Calculated properties

formula, symmetry, method, remark, ΔH_f [eV per atom]
WSb₂O₆, P1̄, r2SCAN, -, -1.8
Mg2NbZn3, P4/mmm, MACE-MPA-0 (machine-learned potential), doubtful: it relaxed to a cell whose proportions differ from the given one's by over 8%, 0.0
TaRuAs, F-43m, r2SCAN, -, -0.5
Ni2GaAl, P4/mmm, LDA, -, -0.6